First-principles data

crystal & space group & functional & result \\
\hline
NpCrCaO$_6$ & C2/c & r2SCAN shifted to the HSE06 gap & calculated onset above band gap 0.24 eV; onset of direct absorption at 10 per μm 3.67 eV; direct absorption at 589 nm 0.00 per μm; efficiency of an ideal solar cell 0.5 μm thick by direct absorption 8.0 % \\
PdClF$_2$ & P1 & r2SCAN shifted to the HSE06 gap & calculated onset above band gap 0.13 eV; onset of direct absorption at 10 per μm 1.91 eV; direct absorption at 589 nm 54 per μm; efficiency of an ideal solar cell 0.5 μm thick by direct absorption 26.6 % \\
Np$_2$AgRb$_3$O$_9$ & P-3m1 & r2SCAN shifted to the HSE06 gap+SOC & calculated onset above band gap 0.13 eV; onset of direct absorption at 10 per μm 2.85 eV; direct absorption at 589 nm 5.5 per μm; efficiency of an ideal solar cell 0.5 μm thick by direct absorption 20.4 % \\
Sr$_4$As$_2$O & P2$_1$/m & r2SCAN+rVV10 shifted to the HSE06 gap & calculated onset above band gap 0.48 eV; onset of direct absorption at 10 per μm 1.96 eV; direct absorption at 589 nm 12 per μm; efficiency of an ideal solar cell 0.5 μm thick by direct absorption 21.2 % \\
BaAgAs & P63/mmc & r2SCAN+rVV10 shifted to the HSE06 gap & calculated onset above band gap 0.03 eV; onset of direct absorption at 10 per μm 1.94 eV; direct absorption at 589 nm 18 per μm; efficiency of an ideal solar cell 0.5 μm thick by direct absorption 22.0 % \\
Li$_5$Fe$_2$C$_2$O$_{14}$P$_2$ & P1 & r2SCAN+U shifted to the HSE06 gap & calculated onset above band gap 2.14 eV; onset of direct absorption at 10 per μm 4.22 eV; direct absorption at 589 nm 0.096 per μm; efficiency of an ideal solar cell 0.5 μm thick by direct absorption 3.4 % \\
Hg$_2$NBr & P6$_3$/mmc & r2SCAN+rVV10 shifted to the HSE06 gap & calculated onset above band gap 1.01 eV; onset of direct absorption at 10 per μm 3.81 eV; direct absorption at 589 nm 0.00 per μm; efficiency of an ideal solar cell 0.5 μm thick by direct absorption 2.8 % \\
MoF$_5$ & Pbcm & r2SCAN+U+rVV10 shifted to the HSE06 gap & calculated onset above band gap 0.44 eV; onset of direct absorption at 10 per μm 3.99 eV; direct absorption at 589 nm 0.00 per μm; efficiency of an ideal solar cell 0.5 μm thick by direct absorption 2.8 % \\
Sn$_2$PbRb$_2$S$_4$ & C2/m & r2SCAN+rVV10 shifted to the HSE06 gap & calculated onset above band gap 0.08 eV; direct absorption at 589 nm 7.0 per μm; efficiency of an ideal solar cell 0.5 μm thick by direct absorption 30.5 % \\
CsBiSe2 & R3m & r2SCAN shifted to the HSE06 gap+SOC & calculated onset above band gap 0.38 eV; onset of direct absorption at 10 per μm 1.85 eV; direct absorption at 589 nm 18 per μm; efficiency of an ideal solar cell 0.5 μm thick by direct absorption 21.8 % \\
ordered Rb$_{0.5}$Na$_{2.5}$P & Immm & r2SCAN+rVV10 shifted to the HSE06 gap & calculated onset above band gap 0.11 eV; onset of direct absorption at 10 per μm 1.74 eV; direct absorption at 589 nm 16 per μm; efficiency of an ideal solar cell 0.5 μm thick by direct absorption 14.6 % \\
SnIn$_2$MgAs$_4$ & I-42m & r2SCAN+rVV10 shifted to the HSE06 gap & calculated onset above band gap 0.07 eV; onset of direct absorption at 10 per μm 2.18 eV; direct absorption at 589 nm 8.6 per μm; efficiency of an ideal solar cell 0.5 μm thick by direct absorption 27.9 % \\